{"formula": "Rb2PtO2", "sg": "Immm, orthorhombic", "xc": "r2SCAN", "unit cell volume (Z = 2) [Å³]": 181.8}
{"formula": "Ti3SnB4", "sg": "Pmmm, orthorhombic", "xc": "r2SCAN", "unit-cell volume (Z = 1) [Å³]": 93.12}
{"formula": "Hf3Mo2C3N2", "sg": "I4/mmm, tetragonal", "xc": "SevenNet-0 (machine-learned potential)", "unit-cell volume [Å³]": 232.7, "number of formula units Z": 2}
{"formula": "Fe2O3", "sg": "Pna21, orthorhombic", "xc": "r2SCAN+U+rVV10", "unit-cell volume (Z = 8) [Å³]": 423.6}
{"formula": "Y2SiI2", "sg": "P-3m1, trigonal", "xc": "r2SCAN", "cell volume (5 atoms) [Å³]": 168.9}
{"formula": "CuAl2-type Cr2B", "xc": "WC", "conventional cell volume [Å³]": 110.2, "number of atoms in the cell": 12, "volume per atom [Å³]": 9.185}
{"formula": "MnVO4", "sg": "Cmmm, orthorhombic", "xc": "SevenNet-0 (machine-learned potential)", "unit-cell volume [Å³]": 127.9, "number of atoms in the cell": 12, "volume per atom [Å³]": 10.65}
{"formula": "TmBiO3", "sg": "R3c, rhombohedral", "xc": "r2SCAN", "unit-cell volume (hexagonal axes) [Å³]": 458.7, "number of atoms in the cell": 30}
{"formula": "Ga2Al3P4As", "sg": "Imm2", "xc": "r2SCAN", "unit cell volume [Å³]": 417.0, "number of formula units Z": 2}
{"formula": "LiVNbO4", "sg": "P4322, tetragonal", "xc": "PBEsol", "remark": "not the ground state", "unit cell volume (Z = 4) [Å³]": 305.9}
{"formula": "tetragonal perovskite PbTiO3", "xc": "rev-vdW-DF2", "unit cell volume [Å³]": 64.03, "number of atoms in the cell": 5}
{"formula": "CaCd2Br6", "sg": "P-31m", "xc": "r2SCAN+rVV10", "volume of the unit cell [Å³]": 269.1, "number of formula units Z": 1}